When Pm-3m ScAl3(100) on R-3m CaCN2(01-12) is calculated with r2SCAN+rVV10, the minimum interfacial distance is 2.22 Å and the potential step due to the interface dipole is 1.63 eV.
We ran TM on AcAgOTe (P4/nmm) and found that its heat of formation is -2.0 eV per atom.
We ran r²SCAN on TiMnP (P-62m) and found that its net magnetization is 0.18 T and its spin polarization P at the Fermi energy is -3 %.
When C5H6ClN3O2 (P-1) is calculated with r2SCAN+rVV10, the bulk elastic modulus is 15 GPa.
When the β-Al0.5In0.5GaO3/β-Al0.75In0.25GaO3 heterojunction, (001) orientation, at the in-plane lattice constant of β-Al0.75In0.25GaO3 is calculated with a dielectric-dependent hybrid + spin-orbit coupling, the conduction band offset Ec(β-Al0.75In0.25GaO3) − Ec(β-Al0.5In0.5GaO3) is 0.483 eV, the computed bandgap of β-Al0.5In0.5GaO3 is 4.816 eV and the computed bandgap of β-Al0.75In0.25GaO3 is 5.496 eV.
We ran r²SCAN on a (012)-oriented surface of Ta3NbAs4 (Pmm2) and found that its surface energy per unit area is 2.2 J m-2.
When MgMo3S4 (P-1) is calculated with r²SCAN, the max. principal κL (300 K, BTE, r2SCAN) is 2.93 W/mK.
We ran HSE06 on Fe4Te3Se (P1) and found that its computed smallest direct band-gap energy Eg,dir is 1.50 eV and its computed Eg^SOC is 1.49 eV.
When La4Pt2Au3 (P-3m1) is calculated with r²SCAN, the g(EF) is 0.65 per eV per atom.
When SrAuO2 (C2/m) is calculated with r²SCAN, the lowest Γ-point phonon frequency excluding acoustic modes (imaginary reported as negative) is 61.07 cm-1, the directionally averaged lattice thermal conductivity κL at 300 K is 6.000 W/mK and the directionally averaged lattice thermal conductivity at 300 K without isotope scattering is 6.021 W/mK.
When LiBiBr4 (C2/m) is calculated with r2SCAN+rVV10, the electron effective mass along the b axis is 0.24 mₑ, the effective mass of electrons at an angle of 8° to the normal of the ab plane is 0.66 mₑ and the electron effective mass along a direction 8° from [100] is 1.5 mₑ.
When a Cu2SnTe3 (121)/Nb2O5 (100) junction is calculated with r2SCAN+rVV10 (remark: this method failed a lab check: work of separation), the work of separation is 0.47 J m-2.
When Sc2MgZn3 (P-3m1) is calculated with r²SCAN, the C11 is 148 GPa, the C12 is 51.7 GPa, the C13 is 27.9 GPa, the C33 is 168 GPa, the C44 is 37.1 GPa and the C14 is 21.1 GPa.
When orthorhombic SiP is calculated with r2SCAN + spin-orbit coupling, the SOC-induced valence-band spin splitting is 1 meV and the spin splitting ΔCB is 1 meV.
We ran GGA-PBEsol on InGa2AlSb4 (I-4) (uniaxial [110] strain of +1%) and found that its lowest Γ-point phonon frequency excluding acoustic modes (imaginary reported as negative) is 48.36 cm-1.
When CsSb (P2_12_12_1) is calculated with r2SCAN+rVV10, the energy above the hull (EAH) is 0.0 meV per atom, the crystal binding energy relative to isolated atoms is 2.41 eV per atom, the theoretical density is 4.57 g/cm^3 and the E_form (SOC) is -0.624 eV per atom. When CsSb (P212121) is measured, the density is 4.58 g/cm³ (X-ray).